- La3PtGa5O14 (P321): r2SCAN ab-plane hole mass 25 m₀, effective mass of holes in the c direction 1.1 m₀
- Li3Rh3GeO8 (R-3m): r2SCAN ab-plane hole mass 3.1 m₀, effective mass of holes in the c direction 4.8 m₀
- monoclinic potassium lithium lead chloride KLiPbCl₄ (P2₁/m, No. 11): r2SCAN+rVV10 mh* at 3° from [101] 1.9 m₀, hole effective mass along [010] 1.9 m₀, mh* at 17° from [101̄] 5.7 m₀
- rhombohedral AgRbB₂Br₈ (R3̄, No. 148): r2SCAN+rVV10 ab-plane hole mass 2.0 m₀, effective mass of holes in the c direction 9.3 m₀
- Rb2SrCaBr6 (P21/c): r2SCAN+rVV10 hole mass 2° off the a-axis 6.2 m₀, hole eff. mass (2° from ab-plane normal) 11 m₀, hole effective mass along [010] 14 m₀
- monoclinic scandium sesquiselenide (C2/c, No. 15): r2SCAN hole effective mass mh* at 3° from [001] 0.24 m₀, hole effective mass along [010] 0.57 m₀, hole eff. mass (3° from bc-plane normal) 0.80 m₀
- PbU2S5 (P21/c): r2SCAN hole mass 2° off the a-axis 1.6 m₀, hole eff. mass (2° from ab-plane normal) 46 m₀
- trigonal Sn₂Fe₁₀NiBa₂O₂₂ (P3̄m1, No. 164): r2SCAN+U ab-plane hole mass 1.9 m₀
- trigonal Zr₃IBr₇ (P3m1, No. 156): r2SCAN+rVV10 ab-plane hole mass 35 m₀, effective mass of holes in the c direction 8.5 m₀
- monoclinic YTlSiS₄ (P2₁/m, No. 11): r2SCAN+rVV10 hole effective mass along [010] 0.61 m₀, hole eff. mass (11° from ab-plane normal) 2.5 m₀, hole mass 11° off the a-axis 3.8 m₀
- Mg2VO3(PO4) (Cm): r2SCAN mh* at 11° from [101̄] 4.1 m₀, hole eff. mass (20° from ab-plane normal) 6.4 m₀, hole effective mass along [010] 8.6 m₀
- SmYO2(O2) (Cm): r2SCAN hole effective mass along [010] 0.99 m₀, hole eff. mass (11° from bc-plane normal) 1.4 m₀, hole effective mass mh* at 11° from [001] 3.2 m₀
- YF3 (P63cm): r2SCAN ab-plane hole mass 20 m₀, effective mass of holes in the c direction 3.2 m₀
- orthorhombic rubidium lead palladium fluoride RbPbPdF₆ (Imma, No. 74): r2SCAN hole effective mass along [010] 0.83 m₀, effective mass of holes in the c direction 6.2 m₀, hole effective mass along [100] 11 m₀
- trippkeite (copper(II) metaarsenite): r2SCAN effective mass of holes in the c direction 1.0 m₀
- monoclinic BeK₂Si₄O₁₀ (P2₁/c, No. 14): r2SCAN hole mass 11° off the a-axis 16 m₀, hole eff. mass (11° from ab-plane normal) 22 m₀, hole effective mass along [010] 46 m₀
- monoclinic C₁₀H₁₄MnO₁₂ (C2/c, No. 15): r2SCAN+U+rVV10 effective mass of holes in the c direction 11 m₀, hole effective mass along [010] 14 m₀
- Ba2Ta2O7 (C2/m): r2SCAN hole mass 2° off the a-axis 2.8 m₀, hole eff. mass (2° from ab-plane normal) 3.9 m₀, hole effective mass along [010] 6.2 m₀
- triclinic C₃H₁₀ClN₃S (P1̄, No. 2): r2SCAN+rVV10 hole mass 21° off the a-axis 5.4 m₀, hole effective mass at 22° from the normal to the ac plane 21 m₀
- tetragonal CaNa₂SbH (P4/mmm, No. 123): r2SCAN ab-plane hole mass 0.36 m₀, effective mass of holes in the c direction 0.58 m₀
- triclinic Mo₂Si₄O₂₃P₄ (P1̄, No. 2): r2SCAN+U hole effective mass along [100] 2.3 m₀
- orthorhombic barium neodymium silver sulfide BaNdAgS₃ (Cmcm, No. 63): r2SCAN+rVV10 hole effective mass along [100] 0.61 m₀, effective mass of holes in the c direction 1.1 m₀, hole effective mass along [010] 1.2 m₀
- rhombohedral gadolinium aluminium borate (R32, No. 155): r2SCAN ab-plane hole mass 19 m₀
- monoclinic aluminium monotelluride (C2/m, No. 12): r2SCAN+rVV10 mh* at 9° from [101̄] 0.22 m₀, mh* at 17° from [101] 0.96 m₀, hole effective mass along [010] 1.1 m₀
- C13H13OP (Pc): r2SCAN+rVV10 effective mass of holes in the c direction 4.8 m₀, hole effective mass along [010] 7.4 m₀, hole effective mass perpendicular to the bc plane 47 m₀
- orthorhombic Ag₅SbS₄Br₂ (Amm2, No. 38): r2SCAN hole effective mass along [100] 1.8 m₀, hole effective mass along [010] 1.8 m₀, effective mass of holes in the c direction 3.2 m₀
- trigonal RbErS₂O₈ (P3̄, No. 147): r2SCAN ab-plane hole mass 8.1 m₀, effective mass of holes in the c direction 17 m₀
- monoclinic C₅H₉N₃O (P2₁/c, No. 14): r2SCAN+rVV10 hole eff. mass (10° from ab-plane normal) 13 m₀, hole effective mass along [010] 16 m₀, hole mass 10° off the a-axis 27 m₀
- rhombohedral InLaPO (R3̄m, No. 166): r2SCAN ab-plane hole mass 3.6 m₀, effective mass of holes in the c direction 0.83 m₀
- hexagonal YbRaSi₄N₇ (P6₃mc, No. 186): r2SCAN ab-plane hole mass 11 m₀, effective mass of holes in the c direction 0.92 m₀
- Ba5AlMo2O11 (Pnma): r2SCAN+U effective mass of holes in the c direction 4.8 m₀, hole effective mass along [010] 23 m₀, hole effective mass along [100] 37 m₀
- hexagonal gadolinium oxysulphide (P3̄m1, No. 164): r2SCAN ab-plane hole mass 0.92 m₀, effective mass of holes in the c direction 4.9 m₀